First-principles data

tetragonal cesium azide, temperature: 600, bands: hse06, carriers: holes, doping: 19 by AMSET without the carriers' screening of phonons (r2SCAN's bands fitted to HSE06's, with spin-orbit coupling) -> thermoelectric power from AMSET for 10¹⁹ holes/cm³ at 600 K 673 μV K⁻¹, maximum p-type power factor at 600 K from AMSET 0.9 μW/(cm K²), AMSET best-axis power factor S²σ at optimal hole doping at 600 K 0.9 μW/(cm K²), AMSET p-type PF_best/PF_worst at 600 K and the optimal doping for the best axis 1.4, maximum p-type thermoelectric figure of merit at 600 K (assumed κ_L) 0.05
Y2CrN4 in P2_1/m, monoclinic, holes by r2SCAN + spin-orbit coupling -> thermoelectric power (TEP) at 900 K with doping of 1e+18 per cubic centimetre 719 μV K⁻¹, thermoelectric power (TEP) at 900 K with doping of 1e+19 per cubic centimetre 525 μV K⁻¹, thermoelectric power (TEP) at 900 K with doping of 1e+20 per cubic centimetre 326 μV K⁻¹, thermoelectric power (TEP) at 900 K with doping of 1e+21 per cubic centimetre 130 μV K⁻¹